[r2SCAN+rVV10] monoclinic NaAuTe2 (space group C2/m, no. 12): volume of the unit cell = 242.6 Å³, number of atoms in the cell = 8, volume per atom = 30.32 Å³
[r2SCAN meta-GGA] orthorhombic TlAgSe (space group Pnma, no. 62): volume of the conventional unit cell = 297.2 Å³, number of atoms in the cell = 12
[DFT (PBEsol)] hexagonal K3Ag3Bi2 (space group P-6m2, no. 187): unit-cell volume = 242.9 Å³, number of formula units Z = 1, volume per atom = 30.36 Å³
[DFT (PBE)] cubic boron phosphide: conventional cell volume = 94.08 Å³, number of formula units Z = 4